Calculated properties

r2SCAN predicts that Er1 Fe6 Ge6 (space group P6/mmm) has a largest spin moment within a sphere without 4f moments of 2.55 μB and a best other order less best altermagnet of -286 meV per magnetic atom.

r2SCAN+U predicts that Sr2ErCu2GaO7 (space group Ima2) has a largest spin moment within a sphere without 4f moments of 0.59 μB, a mean spin splitting in the top 1 eV of filled states of 0.008 eV, a mean spin splitting in the bottom 1 eV of empty states of 0.004 eV and a best other order less best altermagnet of 0.0 meV per magnetic atom.